At the DFT-PBE level, rhombohedral Sb (R-3m) shows a volume of the unit cell (hexagonal axes) of 189.9 Å³ and a number of atoms in the cell of 6. According to PET-OMAD-S (machine-learned potential), the cobalt hafnium silicide Co2HfSi2 (I4/mmm, No. 139) has a volume of the conventional unit cell of 129.8 Å³ and a number of formula units Z of 2. At the DFT-PBEsol level, magnesium orthotitanate (Mg2TiO4) (P-1, No. 2) shows a unit-cell volume of 81.36 Å³ and a number of formula units Z of 1. At the DFT-PBEsol level, PbTeWO6 (P3) shows a conventional cell volume (9 atoms) of 134.5 Å³ and a volume per atom of 14.95 Å³. According to DFT-PBEsol, CoAl6 (R-3m) has a unit cell volume (hexagonal axes) of 313.8 Å³ and a number of atoms in the cell of 21. At the DFT-PBE level, Ca3VCAs2 (P-6m2, No. 187) shows a cell volume (Z = 1) of 157.6 Å³. According to DFT-PBEsol, Ti2SiGe (Pmmm) has a volume of the conventional unit cell (4 atoms) of 59.42 Å³ and a volume per atom of 14.85 Å³. According to rev-vdW-DF2, lithium hydride (LiH) (Fm-3m, No. 225) has a unit cell volume of 64.01 Å³ and a number of atoms in the cell of 8. At the PET-MAD-S 1.6 (machine-learned potential) level, AuTe2S (Cm, No. 8) shows a cell volume of 213.6 Å³, a number of atoms in the cell of 8 and a volume per atom of 26.70 Å³. According to HISS, HfTa3 (P4/mmm) has a cell volume V (4 atoms) of 76.47 Å³. At the DFT (r2SCAN) level, Ta3C2N (R-3m, No. 166) shows a unit cell volume (hexagonal axes, Z = 3) of 196.6 Å³ and a volume per atom of 10.92 Å³. At the DFT (r2SCAN) level, MgZr2N (R-3m) shows a unit cell volume (hexagonal axes, 12 atoms) of 216.5 Å³.